DFT results

With DFT (r2SCAN), we obtain for LiAsSe2 (P4/mmm) a unit cell volume of 78.56 Å³ and a number of formula units Z of 1. Calculations on MgGa2Se3Te (P1) with DFT-LDA yield a unit cell volume (Z = 1) of 180.0 Å³ and a volume per atom of 25.71 Å³. With DFT (PBEsol), we obtain for LiBiHfTiO6 (F-43m, #216) a cell volume (Z = 4) of 492.7 Å³ and a volume per atom of 12.32 Å³. With r²SCAN+rVV10, we obtain for Cd2NiTeO6 (P21/c, #14) a unit cell volume of 225.2 Å³ and a number of formula units Z of 2. With DFT (r2SCAN), we obtain for MgPdO3 (P63/mmc, #194) a cell volume (10 atoms) of 157.7 Å³. With DFT (r2SCAN), we obtain for Sr2ZnMoO6 (P21/c, #14) a volume of the unit cell of 248.4 Å³ and a number of atoms in the cell of 20. With DFT (PBE), we obtain for Hg6SeS2Te3 (P31m, #157) a cell volume (Z = 1) of 389.5 Å³. With hybrid DFT (HSE06), we obtain for Mg3Zn3SiO8 (C2/m, #12) a volume of the conventional unit cell (30 atoms) of 294.6 Å³. With DFT (PBEsol), we obtain for TiW (Cmmm, #65) a unit-cell volume (Z = 2) of 62.48 Å³. Calculations on UTeO6 (R-3, #148) with HSE06+D3 yield a unit cell volume (hexagonal axes) of 331.9 Å³ and a number of formula units Z of 3. With DFT (r2SCAN), we obtain for LiBaVO4 (I-4) a volume of the conventional unit cell (Z = 2) of 216.4 Å³. With revTPSS, we obtain for rock-salt lanthanum nitride (Fm-3m, #225) a cell volume V of 148.3 Å³ and a number of formula units Z of 4. Calculations on NdFeSi (P4/nmm) with DFT (PBE) yield a conventional cell volume (6 atoms) of 113.5 Å³. Calculations on Y3Sc2InN6 (P3m1, #156) with DFT (PBE) yield a volume of the unit cell (Z = 1) of 160.5 Å³. With SevenNet-l3i5 (machine-learned potential), we obtain for SnGe (P63mc) a cell volume V (4 atoms) of 116.6 Å³ and a volume per atom of 29.15 Å³. Calculations on CeNiAs (P63/mmc, #194) with DFT (PBEsol) yield a unit cell volume (6 atoms) of 111.2 Å³ and a volume per atom of 18.53 Å³.